First-principles data

ThRhP (P63/mmc), element: Rh / r²SCAN / mean screening shift of the Rh 3d5/2 core level 0.47 eV